Computed values

When Ba$_{2}$La$_{2}$MgTi$_{3}$O$_{12}$ (P-3) is calculated with HSE06, the calculated energy gap is 3.47 eV.
We ran r2SCAN on AuP$_{2}$ (C2/c) and found that its average imaginary part of the interband relative permittivity (800–2500 nm) is 16.
When Mg2MnIn3S8 (C2/m) (at 600 K) is calculated with r2SCAN, the a-axis lattice thermal conductivity is 1.9 W/mK, the lattice thermal conductivity κ$_{l}$ in the b direction is 2.4 W/mK and the phonon thermal conductivity parallel to c is 2.1 W/mK.
When cubic V$_{3}$Si(100) grown on face-centered cubic Al(100), fit 4 is calculated with r2SCAN+rVV10, the work of separation is 3.15 J/m2, the shortest interfacial contact distance is 2.62 Å and the work function difference (V$_{3}$Si minus Al) is -0.179 eV.
We ran r2SCAN on the (110) facet of phoenicochroite (Pb$_{2}$CrO$_{5}$) (spin-paired calculation) and found that its valence band maximum below the vacuum level is 5.80 eV.
We ran rVV10 on a 2D form of MoTe$_{2}$ (P-6m2) (number of layers: 2) and found that its cleavage energy is 0.32 J/m2.
When a sheet of Ni5SnSe2 (I4/mmm) (2 layers) is calculated with rVV10, the electron work function is 4.85 eV.
We ran r2SCAN on a neutral platinum-site vacancy (site 3 of 4) in Ti$_{2}$Pt$_{9}$In (P4/mmm) (24 atoms per supercell) and found that its average outward breathing displacement of the defect's nearest neighbours is -0.042 Å and its displacement d$_{max}$ of the most displaced host atom is 0.077 Å.
When Sc$_{2}$Ni (P-62m) is calculated with r2SCAN, the formation enthalpy is -0.29 eV per atom.
We ran r2SCAN+rVV10 on NiHfTe$_{2}$ (Cmce) and found that its reflectance dip wavelength is 480 nm and its reflectance at the dip is 33 %.
When Rb$_{4}$P$_{21}$I (Cmcm) is calculated with r2SCAN+rVV10, the C$_{11}$ is 87.8 GPa, the C$_{12}$ is 11.1 GPa, the C$_{13}$ is 8.4 GPa, the C$_{22}$ is 20.2 GPa, the C$_{23}$ is 3.9 GPa and the C$_{33}$ is 62.2 GPa.
When Ba$_{7}$Ru$_{8}$O$_{32}$ (P-4) is calculated with r2SCAN, the volumetric mass density is 4.73 g cm⁻³, the energy relative to competing phases is 30 meV/atom and the DOS at the Fermi level is 0.36 per eV per atom.
When Sc$_{3}$ZnGa (Cmcm) is calculated with r2SCAN, the Curie temperature T$_{C}$ is 373 K, the mean-field transition temperature T$_{MF}$ is 601 K, the Curie-Weiss temperature θ$_{CW}$ is 601 K and the magnon bandwidth is 626 meV.
When NbPtAu (Cmcm) is calculated with r2SCAN, the Nb 4d orbital occupancy per atom is 4.2, the Nb 4d-band center vs. E$_{F}$ (occupied states) is -2.62 eV, the Pt 5d orbital occupancy per atom is 8.9, the Pt 5d-band center vs. E$_{F}$ (occupied states) is -3.90 eV, the Au 5d orbital occupancy per atom is 9.7 and the Au 5d-band center vs. E$_{F}$ (occupied states) is -4.70 eV.
When RbMnRhCl$_{6}$ (P312) is calculated with r2SCAN+SOC, the magnetic anisotropy constant K is 0.014 MJ/m³, the magnetic anisotropy ΔE is 0.022 meV per magnetic atom and the spin-only saturation magnetization μ₀M_s is 0.23 T.
We ran r2SCAN on MgPaSbO$_{6}$ (P-31c) and found that its energy above the convex hull is 17 meV/atom, its E$_{coh}$ is 5.87 eV per atom, its volumetric mass density is 7.04 g cm⁻³ and its formation energy with SOC is -2.802 eV per atom.
We ran r2SCAN+U on TlPuBr$_{5}$ (C2/c) and found that its principal EFG component V$_{zz}$ at the Tl site is -3.96 ×10²¹ V/m² and its thallium electric field gradient (EFG) asymmetry parameter is 0.13.
When La3AsO3 (C2/m) (at 600 K) is calculated with r2SCAN, the frequency at 50% cumulative lattice thermal conductivity for 100 nm grains is 61 cm-1 and the frequency at 90% cumulative lattice thermal conductivity for 100 nm grains is 170 cm-1.
We ran PET-OMat-S (machine-learned potential) on InAl$_{3}$AsSb$_{3}$ (R3m) (lattice fixed to that of InAl$_{3}$PSb$_{3}$) and found that its frequency of the lowest Γ-point optical mode (negative values denote imaginary frequencies) is 44.86 cm-1.
We ran r2SCAN on La$_{2}$Sc$_{2}$Ge$_{2}$N (I4/mmm) and found that its bulk modulus B$_{0}$ is 84 GPa.
We ran r2SCAN+rVV10 and r2SCAN on AlPS$_{4}$ (P-42c) and found that its wavenumber of the most intense Raman band is 426 cm-1, its area percentage of the strongest Raman peak is 43, its differential Raman cross section per unit volume of the strongest line is 1000 ×10⁻⁹ per cm per sr, its total Raman scattering efficiency is 2400 ×10⁻⁹ per cm per sr and its mean ε$_{∞}$ is 4.14.
We ran r2SCAN+rVV10 on Nd$_{3}$CuGeSe$_{7}$ (P6$_{3}$) and found that its electron effective mass in the ab plane is 0.85 m0 and its electron mass parallel to the c-axis is 0.44 m0.
We ran AM05 on GeSi$_{5}$C$_{2}$ (Pmm2) (uniaxial strain ε = +1.2% along [100]) and found that its volume is 14.8 Å³/atom.
We ran PBE0 on In2GaAlN4 (I-4) and found that its calculated energy gap is 2.75 eV.